r²SCAN with HSE06 band edges gives interstitial S in rock-salt MgS [Fm-3m] a unpaired electrons (charge +2) of 0.00, a unpaired electrons (charge +1) of 1 and a unpaired electrons (charge 0) of 0.00.

r²SCAN with HSE06 band edges gives N_O in As2Cd3O8 [P21/c, #14] (site 4e at 0.08 0.57 0.67) (remark: further charges may be stable) a unpaired electrons (charge +3) of 0.00, a unpaired electrons (charge +2) of 1, a unpaired electrons (charge 0) of 1 and a unpaired electrons (charge -1) of 0.00.

r²SCAN with HSE06 band edges predicts that O vacancy in Ba3P6O6N8 [P-3] (remark: further charges may be stable) has a unpaired electrons (charge +2) of 0.00, a unpaired electrons (charge +1) of 1 and a unpaired electrons (charge 0) of 0.00.

r²SCAN with HSE06 band edges gives F_O in Ba2CaO6U [C2/m, #12] (site 4i at 0.27 0 0.19) a unpaired electrons (charge +1) of 0.00 and a unpaired electrons (charge 0) of 1.

r²SCAN+rVV10 with HSE06 band edges predicts that In vacancy in InGa2Te3 [C2/m] (remark: further charges may be stable) has a unpaired electrons (charge 0) of 1, a unpaired electrons (charge -1) of 0.00 and a unpaired electrons (charge -3) of 0.00.

r²SCAN with HSE06 band edges predicts that V_C in orthorhombic B12C2Mg (remark: further charges may be stable) has a unpaired electrons (charge +1) of 1, a unpaired electrons (charge 0) of 0.00, a unpaired electrons (charge -1) of 1 and a unpaired electrons (charge -2) of 0.00.

r²SCAN with HSE06 band edges predicts that Mg_Al in brownmillerite Al2Ca2O5 (site 4a at 0 0 0.49) (remark: further charges may be stable) has a unpaired electrons (charge 0) of 1 and a unpaired electrons (charge -1) of 0.00.

r²SCAN with HSE06 band edges predicts that V_Y in O6ScY3 [Ia-3, #206] has a unpaired electrons (charge -2) of 1 and a unpaired electrons (charge -3) of 0.00.